crystal	space group	system	functional	remark	result
Tl2CoF4	I4/mmm	-	DFT-r2SCAN	-	largest atomic moment 2.57 μB; magnetisation 0.00 T; lead of parallel spins over the best other order -52 meV per magnetic atom
SrCa2Al9	R-3m	-	DFT-r2SCAN	-	unscreened plasma energy of free electrons 4.23 eV; lowest plasmon 13.37 eV; plasmonic quality −ε1/ε2 at 633 nm 0.50; sunlight absorbed by an opaque piece 30 %; daylight through a 10 nm film 18 %; width of hyperbolic range 0.00 eV
ErAu2Sn	I4/mmm	-	DFT-HSE06	-	computed band gap 0.00 eV
LaTiSbO6	P312	holes in the valence band	r2SCAN + SOC	The holes are so heavy that they may hop rather than move in bands, which the calculation assumes	highest power factor over relaxation time (300 K) 18 ×10¹⁰ W/(m K² s); highest power factor over relaxation time (600 K) 24 ×10¹⁰ W/(m K² s); highest power factor over relaxation time (900 K) 27 ×10¹⁰ W/(m K² s)
HgIn4S6	C2/m	-	r2SCAN+rVV10	-	net magnetic moment 0.00 μB per atom
a-Ga10Ge15Se75	-	-	r2SCAN+rVV10	a learned potential made the glass; this method failed its lab check; its conductivities tend to be low	Allen-Feldman thermal conductivity (600 K) 0.140 W/(m K)
Ba2LaNbO6	C2/m	uniaxial strain ε = +1.5% along [010]	DFT-PBEsol	-	energy relative to the unstrained cell 1.385 meV/atom; uniaxial stress, positive in tension 2.021 GPa
Ti3Ta2Nb2	C2/m	-	DFT-r2SCAN	-	quadrupole coupling size (Nb) 24.1 MHz; highest NQR line (Nb) 3.94 MHz
Ba3Cu2O5(114) surface	Immm	outermost layer Cu, subsurface BaO, from the bulk band edges	DFT-HSE06	-	surface ionization energy 4.81 eV
Ba2PtAu	Amm2	at a pressure of 3 GPa	N12	-	volume 29.0 Å³ per atom
amorphous Hf0.6Zr0.4O2 on Ge	-	-	r2SCAN with hybrid band edges	a learned potential made the glass; this method failed its lab check	electron barrier 2.346 eV; hole barrier 2.833 eV
a-La0.2Al0.2O0.6	-	B_Al, average over sites, Fermi level at the valence band maximum, chemical potentials set to α-rhombohedral boron and face-centred cubic aluminum	DFT-r2SCAN	the same calculation in HSE06 failed its lab check; a learned potential made the glass	formation energy (charge +1) 1.35 eV; formation energy (charge 0) 1.38 eV; formation energy (charge -1) 5.49 eV
Ba3In(BO3)3	R-3	T/K = 600	DFT-r2SCAN	-	median free path (heat carriers) 18 nm; median speed (heat carriers) 2.6 km/s; median lifetime (heat carriers) 5.9 ps
La6Sn2SbTe3	C2/m	-	r2SCAN+rVV10	-	plasma frequency 2.58 eV; rms Fermi velocity 6.04 ×10⁵ m/s; resistivity times mean free path 46.0 ×10⁻¹⁶ Ω m²; lowest plasma frequency 2.23 eV; highest plasma frequency 2.80 eV; resistivity times mean free path along best axis 40.1 ×10⁻¹⁶ Ω m²
K2TlCeCl6	P2_1/c	-	r2SCAN+U	-	magnetisation 0.035 T
PaOTe	P4/nmm	-	r2SCAN+rVV10	-	interband ε2 (3 eV) 10; interband ε2 (5 eV) 4.2